Formula, Symmetry, Method, Result
zinc-blende cadmium(II) selenide, F-43m, PBEsol, unit cell volume 225.0 Å³; number of atoms in the cell 8
Hf2Fe3Pt, P63/mmc, r²SCAN, unit cell volume 182.3 Å³; number of atoms in the cell 12
rock-salt LuTe, Fm-3m, PET-OMAD-S (machine-learned potential), unit cell volume 217.1 Å³; number of formula units Z 4
Sc4Ni2Zn, R-3m, r²SCAN, unit cell volume (hexagonal axes) 380.5 Å³; number of formula units Z 3
CaMo2N3, R3m, r2SCAN+rVV10, "unit cell volume (hexagonal axes, 18 atoms) 194.9 Å³"
TiMo3W2PtIr, Pm, HSE06, unit cell volume 122.5 Å³; number of formula units Z 1
Ge4Si3Sn, P-4m2, GFN1-xTB (tight binding), unit cell volume (8 atoms) 193.5 Å³
zinc-blende CdS, F-43m, PBE+D3(BJ), unit cell volume 201.5 Å³; number of formula units Z 4
zirconium orthosilicate, Pmmm, rigid-ion Morse (force field), unit cell volume (12 atoms) 129.2 Å³
NiI2, P-3m1, r2SCAN+rVV10, unit cell volume (3 atoms) 87.81 Å³
Ca2Ni4AlGe3, P-4m2, r²SCAN, unit cell volume 161.0 Å³; number of formula units Z 1
BaBiNbO6, P-31c, r²SCAN, unit cell volume (Z = 2) 299.2 Å³; volume per atom 16.62 Å³
platinum monosilicide, Pmmn, r²SCAN, unit cell volume 58.14 Å³; number of formula units Z 2; volume per atom 14.54 Å³
Ta3MoV2C6, P4mm, OFR2, unit cell volume (Z = 1) 124.2 Å³
Br6Cs2KTl, Fm-3m, r2SCAN+rVV10, unit cell volume 1542 Å³; number of atoms in the cell 40
Al4NP3, Cm, SOGGA, unit cell volume 277.1 Å³; number of formula units Z 2; volume per atom 17.32 Å³
Na2S4SnZn, I-42m, MACE-MPA-0+D3(BJ) (machine-learned potential), unit cell volume (16 atoms) 392.8 Å³
K3Np2S6Ti, C2/m, r²SCAN, unit cell volume (Z = 2) 612.2 Å³
Ge3Pb, C2/m, LDA, unit cell volume (Z = 4) 406.5 Å³; volume per atom 25.41 Å³
Al3GaIn2N6, Cm, PBEsol, unit cell volume (Z = 2) 292.0 Å³; volume per atom 12.17 Å³
SSc2Se2, C2/m, r²SCAN, unit cell volume (Z = 4) 463.2 Å³
InPt2, P63/mmc, r²SCAN, unit cell volume 101.5 Å³; number of formula units Z 2; volume per atom 16.91 Å³
As2Sb4Te3, R-3m, r2SCAN+D4, "unit cell volume (hexagonal axes, Z = 3) 813.8 Å³"
antifluorite K2PtCl6, Fm-3m, r2SCAN+rVV10, unit cell volume (Z = 4) 901.1 Å³
Hg3STeSe, Cc, PBEsol, unit cell volume (Z = 4) 703.9 Å³; volume per atom 29.33 Å³
AgCd5In2, I4/mmm, PBEsol, unit cell volume 339.2 Å³; number of formula units Z 2
BaNiO2, Cmcm, LDA, unit cell volume (16 atoms) 236.2 Å³; volume per atom 14.77 Å³
O6SrTi3, R32, MACE-MPA-0 (machine-learned potential), "unit cell volume (hexagonal axes, 30 atoms) 346.7 Å³; volume per atom 11.56 Å³"
La2Mg5Y, I4/mmm, r²SCAN, unit cell volume (16 atoms) 448.3 Å³
NiO6Sr2U, Fm-3m, PBEsol, unit cell volume 532.7 Å³; number of formula units Z 4
OsC4O4, Ibam, rVV10, unit cell volume (36 atoms) 560.5 Å³; volume per atom 15.57 Å³
F5MgOTl3, I4mm, r²SCAN, unit cell volume 316.4 Å³; number of atoms in the cell 20